Rh4LaBa2Sb3 (space group P-4m2) was studied in DFT (r2SCAN), where its mean atomic volume equals 24 Å3/atom.

CuV5 (space group Cmmm) was studied in hybrid DFT (HSE06), where its mean atomic volume equals 13 Å3/atom.

AuSn2Sb3 (space group Cm) (Imm2 order) was studied in DFT (PBEsol), where its mean atomic volume equals 33 Å3/atom.

Within DFT (r2SCAN), Y3AlO6 (space group Cmc21) is found to have a mean atomic volume of 13 Å3/atom.

Zr3N (space group P6322) was studied in r2SCAN+SOC, where its mean atomic volume equals 18 Å3/atom.

Al3RhPt2 (space group P4/mmm) was studied in BEEF-vdW, where its mean atomic volume equals 14 Å3/atom.

Ga2BaSiSe6 (space group P1) was studied in r2SCAN+rVV10, where its mean atomic volume equals 26 Å3/atom.

Within DFT (r2SCAN), Zn4CuNi7 (space group P-1) is found to have a mean atomic volume of 11 Å3/atom.

Within DFT (r2SCAN), HfMgS3 (space group R3c) is found to have a mean atomic volume of 21 Å3/atom.

Within r2SCAN+rVV10, C24H24CuN6O8S2 (space group P-1) is found to have a mean atomic volume of 9 Å3/atom.

Within DFT (r2SCAN), YAu2Al3 (space group P6/mmm) is found to have a mean atomic volume of 19 Å3/atom.

Within DFT (PBEsol), dihafnium silicide (Hf2Si) (space group I4/mcm) is found to have a mean atomic volume of 18 Å3/atom.